Simulation summary

When rhombohedral Cd₇SSe₄Te₂ [R3̄m] is calculated with DFT (PBEsol), the unit cell volume (hexagonal axes) is 977.7 Å³, the number of atoms in the cell is 42 and the volume per atom is 23.28 Å³.
When CuCo4GaSe8 [F-43m] is calculated with DFT (r2SCAN), the volume of the unit cell is 1023 Å³ and the number of atoms in the cell is 56.
We ran AM05 on tetragonal La₂O₂BrI [P4mm] (remark: doubtful: it relaxed to a cell whose proportions differ from the given one's by over 8%) and found that its unit cell volume is 173.6 Å³ and its number of atoms in the cell is 6.
We ran DFT (LDA) on LiTaRuSi [F-43m] and found that its conventional cell volume is 210.3 Å³, its number of atoms in the cell is 16 and its volume per atom is 13.15 Å³.
We ran DFT (LDA) on cubic MgIrLi₂ [F4̄3m] and found that its unit cell volume is 223.7 Å³, its number of atoms in the cell is 16 and its volume per atom is 13.98 Å³.
When η-MoC [P63/mmc] is calculated with DFT (r2SCAN), the cell volume (12 atoms) is 124.1 Å³.
When rhombohedral YHfN₂ [R3̄m] is calculated with r2SCAN+D3(BJ)-ATM, the unit cell volume (hexagonal axes, 12 atoms) is 153.6 Å³ and the volume per atom is 12.80 Å³.
We ran PBEsol+SOC on cubic ScHgZnAl [F4̄3m] and found that its cell volume V is 283.3 Å³ and its number of formula units Z is 4.
We ran hybrid DFT (HSE06) on Cs2CoRhS4 [Imm2] and found that its conventional cell volume (16 atoms) is 491.9 Å³.
We ran DFT (r2SCAN) on tetragonal Pd₈Li [I4/mmm] and found that its unit cell volume (18 atoms) is 262.8 Å³.
When monoclinic MgCd₃S₂TeSe [Cm] is calculated with r2SCAN+D4, the unit cell volume is 440.3 Å³, the number of atoms in the cell is 16 and the volume per atom is 27.52 Å³.
When tetragonal HfOClF [P4₂/mmc] is calculated with DFT (r2SCAN), the unit cell volume is 163.5 Å³ and the number of atoms in the cell is 8.